| Formula | Symmetry | Method | Result |
|---|---|---|---|
| C₆H₁₄Cl₄CoP₂ | P2₁/c, no. 14 | rVV10 | largest atomic spin magnetic moment 2.417 Bohr magnetons |
| RbTlNiCl₆ | P312, no. 149 | r2SCAN+U+rVV10 | minimum Ni–Cl interatomic distance 2.42 Å; minimum Tl–Cl interatomic distance 2.60 Å; minimum Rb–Cl interatomic distance 3.23 Å |